DFT results

r2SCAN+U+rVV10 run on Ca5Mn3Cl16 in Cm finished: net magnetic moment = 0.2 μB per atom
r2SCAN with HSE06 band edges run on Sr2BiScO6 in P21/c, Mn on Sc's site (remark: further charges may be stable) finished: emission width at 300 K (hole capture at charge 0) = 0.53 eV
r2SCAN run on Zn3(HPO4)(SeO3)2·H2O in No. 2 finished: gap slope with pressure = -45.2 meV/GPa, computed gap slope with log volume = 2.63 eV, computed least direct gap slope with log volume = 2.78 eV, hydrostatic bulk modulus = 58.2 GPa
PBEsol run on CdHgBi2As2 in No. 6 finished: density of states within about 0.2 eV of the Fermi level = 0.386 states/eV per atom, shear modulus (Hill average) = 17.12 GPa, Young's modulus (Hill average) = 45.25 GPa, Poisson's ratio (Hill average) = 0.322, longitudinal speed of sound in a polycrystal = 2.629 km/s, transverse speed of sound in a polycrystal = 1.348 km/s